Calculated properties

Q: What does r²SCAN+U give for Cs1 F5 Ni1 O1 Ti1 (Imma)?
A: The net magnetic moment is 0.00 μB/formula unit.

Task: estimate the r²SCAN+U result for F11 Ni2 Rb7 (I4/mmm).
Answer: total spin moment 0.00 μB/formula unit

Task: estimate the DFT (r2SCAN) result for Fe1 Mn2 Sn1 Ti2 (P-3m1).
Answer: magnetic moment 5.72 μB/formula unit

Q: What does DFT (r2SCAN) give for PrNiSi (I41md) (remark: other calculations of this phase find no net moment)?
A: The total spin moment per formula unit is 2.28 μB.

Q: What does hybrid DFT (HSE06) give for Au1 Ba2 I1 O2 (R-3m)?
A: The M_tot is 0.00 μB per formula unit.

Q: What does DFT (r2SCAN) give for NaCuTiS3 (Pnma)?
A: The magnetic moment per formula unit is 0.00 μB.

Task: estimate the r²SCAN+U result for HoCdMnScO6 (R3) (remark: 4f moments left out; the magnetic order is undecided).
Answer: total spin moment 3.0 μB per formula unit

Q: What does DFT (PBEsol) give for Ge2 Sb1 Se6 Tl1 (P1)?
A: The net moment per formula unit is 0.00 μB.

Task: estimate the r²SCAN+rVV10 result for Ba2 La1 Se5 Zn1 (Cmc21).
Answer: total magnetic moment per formula unit 0.00 μB

Task: estimate the DFT (r2SCAN) result for Cu1 Ni1 Pd1 Pt1 (F-43m) (remark: another spin order may be lower).
Answer: total spin moment per formula unit 1.48 μB

Task: estimate the HSEsol result for Ag1 Bi1 Cl2 S1 (Cmcm).
Answer: magnetic moment per formula unit 0.00 μB

Task: estimate the DFT (r2SCAN) result for Cd2 Mg1 S3 (Cmc21).
Answer: magnetic moment 0.00 μB per formula unit

Task: estimate the r²SCAN+U result for Ca4 Mn2 O9 Ru1 (R3).
Answer: total spin moment per formula unit 0.00 μB

Q: What does BEEF-vdW give for NaCl-type PuP?
A: The total spin moment is 5.00 μB per formula unit.

Q: What does vdW-DF2 give for Cs2 F6 K1 Mn1 (Fm-3m)?
A: The total spin moment per formula unit is 4.0 μB.

Task: estimate the DFT (r2SCAN) result for PuCoSn (P-62m).
Answer: net magnetic moment 4.46 μB per formula unit